Compound & Space group & Functional & Result \\
\hline
KPuVCl6 & P-31c, No. 163 & r2SCAN+U+rVV10 & energy separation to the next valence band of the same spin 0.00 eV; energy separation between the spin-up and spin-down valence-band maxima 2.63 eV \\
Ce3Au3Bi4 & I-43d & r2SCAN+rVV10 & energy separation to the next valence band of the same spin 0.00 eV \\
Tl2MnSnCl6 & R-3, No. 148 & r2SCAN+U+rVV10 & energy separation to the next valence band of the same spin 0.32 eV \\
LiYNpS4 & Imma, No. 74 & r2SCAN+rVV10 & energy separation to the next valence band of the same spin 0.02 eV \\
Ca2GdOsO6 & C2/m & DFT (r2SCAN) & energy separation to the next valence band of the same spin 0.08 eV \\
PbIn2NpBr8 & P2/m, No. 10 & r2SCAN+rVV10 & energy separation to the next valence band of the same spin 0.15 eV \\
hexagonal YFO & P63/mmc, No. 194 & r2SCAN+U & energy separation to the next valence band of the same spin 0.00 eV \\
HgIn5Br6 & C2/m, No. 12 & r2SCAN+rVV10 & energy separation to the next valence band of the same spin 0.73 eV \\
C26H20FeN10O4S2 & P-1 & r2SCAN+rVV10 & energy separation to the next valence band of the same spin 2.14 eV; energy separation between the spin-up and spin-down valence-band maxima 1.63 eV \\
MnAl2I8 & C2/m, No. 12 & r2SCAN+U+rVV10 & energy separation to the next valence band of the same spin 0.01 eV \\
Ba2CuIrO6 & I4/mmm, No. 139 & DFT (r2SCAN) & energy separation to the next valence band of the same spin 0.04 eV \\
Cs2WBr4Cl2 & C2/m & r2SCAN+U+rVV10 & energy separation to the next valence band of the same spin 0.13 eV \\